Computed values

crystal  space group  method  result
Mn3NiRh12  P4/mmm  r²SCAN  bare plasma frequency ωpl 4.62 eV; RMS Fermi velocity 3.18 ×10⁵ m/s; ρλ 8.06 ×10⁻¹⁶ Ω m²; lowest plasma frequency ωp 3.91 eV; maximum Drude plasma frequency 4.94 eV; resistivity scaling figure of merit ρλ for the best axis 7.11 ×10⁻¹⁶ Ω m²
Np3Rh4P4  Immm  r²SCAN  bare plasma frequency ωpl 2.03 eV; RMS Fermi velocity 2.31 ×10⁵ m/s; ρλ 30.9 ×10⁻¹⁶ Ω m²; lowest plasma frequency ωp 1.29 eV; maximum Drude plasma frequency 2.67 eV; resistivity scaling figure of merit ρλ for the best axis 18.7 ×10⁻¹⁶ Ω m²
Sc2SnN  #166  r²SCAN  bare plasma frequency ωpl 3.82 eV; RMS Fermi velocity 5.93 ×10⁵ m/s; ρλ 20.9 ×10⁻¹⁶ Ω m²; lowest plasma frequency ωp 1.87 eV; maximum Drude plasma frequency 4.48 eV; resistivity scaling figure of merit ρλ for the best axis 15.5 ×10⁻¹⁶ Ω m²
Y2Pd2Si3  #63  r²SCAN  bare plasma frequency ωpl 2.65 eV; RMS Fermi velocity 3.43 ×10⁵ m/s; ρλ 27.2 ×10⁻¹⁶ Ω m²; lowest plasma frequency ωp 2.03 eV; maximum Drude plasma frequency 3.45 eV; resistivity scaling figure of merit ρλ for the best axis 17.2 ×10⁻¹⁶ Ω m²
BaRhSn  #129  r²SCAN  bare plasma frequency ωpl 3.19 eV; RMS Fermi velocity 3.77 ×10⁵ m/s; ρλ 19.3 ×10⁻¹⁶ Ω m²; lowest plasma frequency ωp 2.76 eV; maximum Drude plasma frequency 3.39 eV; resistivity scaling figure of merit ρλ for the best axis 17.3 ×10⁻¹⁶ Ω m²
Ti3TaN  #221  r²SCAN  bare plasma frequency ωpl 4.37 eV; RMS Fermi velocity 4.51 ×10⁵ m/s; ρλ 11.9 ×10⁻¹⁶ Ω m²
ZrTi2Ni9  #160  r²SCAN  bare plasma frequency ωpl 2.22 eV; RMS Fermi velocity 2.60 ×10⁵ m/s; ρλ 37.7 ×10⁻¹⁶ Ω m²; lowest plasma frequency ωp 2.10 eV; maximum Drude plasma frequency 2.44 eV; resistivity scaling figure of merit ρλ for the best axis 24.5 ×10⁻¹⁶ Ω m²
Ba2Au4Ga3Sn  #115  r²SCAN  bare plasma frequency ωpl 4.36 eV; RMS Fermi velocity 5.51 ×10⁵ m/s; ρλ 16.0 ×10⁻¹⁶ Ω m²; lowest plasma frequency ωp 3.04 eV; maximum Drude plasma frequency 4.89 eV; resistivity scaling figure of merit ρλ for the best axis 12.4 ×10⁻¹⁶ Ω m²
Sc4AsTe2S  #10  r²SCAN  bare plasma frequency ωpl 3.14 eV; RMS Fermi velocity 4.27 ×10⁵ m/s; ρλ 22.5 ×10⁻¹⁶ Ω m²; lowest plasma frequency ωp 2.04 eV; maximum Drude plasma frequency 3.65 eV; resistivity scaling figure of merit ρλ for the best axis 17.4 ×10⁻¹⁶ Ω m²
WPt12Sn3  #123  r²SCAN  bare plasma frequency ωpl 2.57 eV; RMS Fermi velocity 3.22 ×10⁵ m/s; ρλ 26.7 ×10⁻¹⁶ Ω m²; lowest plasma frequency ωp 1.87 eV; maximum Drude plasma frequency 2.85 eV; resistivity scaling figure of merit ρλ for the best axis 21.9 ×10⁻¹⁶ Ω m²
SbN2Te2  #12  r2SCAN+rVV10  bare plasma frequency ωpl 2.59 eV; RMS Fermi velocity 4.59 ×10⁵ m/s; ρλ 37.9 ×10⁻¹⁶ Ω m²; lowest plasma frequency ωp 0.11 eV; maximum Drude plasma frequency 3.19 eV; resistivity scaling figure of merit ρλ for the best axis 25.0 ×10⁻¹⁶ Ω m²
BaSn6Bi2  #12  r2SCAN+rVV10  bare plasma frequency ωpl 3.36 eV; RMS Fermi velocity 6.82 ×10⁵ m/s; ρλ 32.1 ×10⁻¹⁶ Ω m²; lowest plasma frequency ωp 2.28 eV; maximum Drude plasma frequency 4.08 eV; resistivity scaling figure of merit ρλ for the best axis 23.1 ×10⁻¹⁶ Ω m²
ScCo3As2  #12  r²SCAN  bare plasma frequency ωpl 2.04 eV; RMS Fermi velocity 1.96 ×10⁵ m/s; ρλ 25.2 ×10⁻¹⁶ Ω m²; lowest plasma frequency ωp 1.24 eV; maximum Drude plasma frequency 2.51 eV; resistivity scaling figure of merit ρλ for the best axis 17.2 ×10⁻¹⁶ Ω m²
W4Cr3  #191  r²SCAN  bare plasma frequency ωpl 4.39 eV; RMS Fermi velocity 2.92 ×10⁵ m/s; ρλ 9.86 ×10⁻¹⁶ Ω m²; lowest plasma frequency ωp 4.25 eV; maximum Drude plasma frequency 4.64 eV; resistivity scaling figure of merit ρλ for the best axis 9.02 ×10⁻¹⁶ Ω m²
Zr5TaRu4  P4/mmm  r²SCAN  bare plasma frequency ωpl 4.32 eV; RMS Fermi velocity 5.42 ×10⁵ m/s; ρλ 14.9 ×10⁻¹⁶ Ω m²; lowest plasma frequency ωp 3.13 eV; maximum Drude plasma frequency 4.81 eV; resistivity scaling figure of merit ρλ for the best axis 11.9 ×10⁻¹⁶ Ω m²
Y3HfRu4  #166  r²SCAN  bare plasma frequency ωpl 5.80 eV; RMS Fermi velocity 6.88 ×10⁵ m/s; ρλ 10.4 ×10⁻¹⁶ Ω m²; lowest plasma frequency ωp 5.71 eV; maximum Drude plasma frequency 5.97 eV; resistivity scaling figure of merit ρλ for the best axis 9.90 ×10⁻¹⁶ Ω m²
SrPtAl11  C2/m  r²SCAN  bare plasma frequency ωpl 6.00 eV; RMS Fermi velocity 8.48 ×10⁵ m/s; ρλ 12.5 ×10⁻¹⁶ Ω m²; lowest plasma frequency ωp 4.85 eV; maximum Drude plasma frequency 7.18 eV; resistivity scaling figure of merit ρλ for the best axis 9.05 ×10⁻¹⁶ Ω m²
ScHfAu2Ga2  #187  r²SCAN  bare plasma frequency ωpl 3.24 eV; RMS Fermi velocity 3.09 ×10⁵ m/s; ρλ 16.8 ×10⁻¹⁶ Ω m²; lowest plasma frequency ωp 2.90 eV; maximum Drude plasma frequency 3.83 eV; resistivity scaling figure of merit ρλ for the best axis 11.6 ×10⁻¹⁶ Ω m²
TaNbSe3  P21/m  r²SCAN  bare plasma frequency ωpl 1.89 eV; RMS Fermi velocity 3.02 ×10⁵ m/s; ρλ 45.1 ×10⁻¹⁶ Ω m²; lowest plasma frequency ωp 1.39 eV; maximum Drude plasma frequency 2.40 eV; resistivity scaling figure of merit ρλ for the best axis 31.3 ×10⁻¹⁶ Ω m²
Pd2Pt5P2  #2  r²SCAN  bare plasma frequency ωpl 4.27 eV; RMS Fermi velocity 4.75 ×10⁵ m/s; ρλ 13.5 ×10⁻¹⁶ Ω m²; lowest plasma frequency ωp 3.81 eV; maximum Drude plasma frequency 4.93 eV; resistivity scaling figure of merit ρλ for the best axis 10.8 ×10⁻¹⁶ Ω m²
GdTl  P4/mmm  r²SCAN  bare plasma frequency ωpl 4.06 eV; RMS Fermi velocity 5.25 ×10⁵ m/s; ρλ 18.2 ×10⁻¹⁶ Ω m²; lowest plasma frequency ωp 2.01 eV; maximum Drude plasma frequency 4.76 eV; resistivity scaling figure of merit ρλ for the best axis 13.4 ×10⁻¹⁶ Ω m²
Y3Ni8Al  #160  r²SCAN  bare plasma frequency ωpl 2.46 eV; RMS Fermi velocity 2.13 ×10⁵ m/s; ρλ 18.4 ×10⁻¹⁶ Ω m²; lowest plasma frequency ωp 2.11 eV; maximum Drude plasma frequency 2.61 eV; resistivity scaling figure of merit ρλ for the best axis 16.7 ×10⁻¹⁶ Ω m²
Ca3Ga2Bi4  #15  r2SCAN+rVV10  bare plasma frequency ωpl 0.28 eV; RMS Fermi velocity 2.17 ×10⁵ m/s; lowest plasma frequency ωp 0.20 eV; maximum Drude plasma frequency 0.36 eV
Y2Mg3Au2  #12  r²SCAN  bare plasma frequency ωpl 3.93 eV; RMS Fermi velocity 5.34 ×10⁵ m/s; ρλ 18.3 ×10⁻¹⁶ Ω m²; lowest plasma frequency ωp 2.33 eV; maximum Drude plasma frequency 4.89 eV; resistivity scaling figure of merit ρλ for the best axis 13.1 ×10⁻¹⁶ Ω m²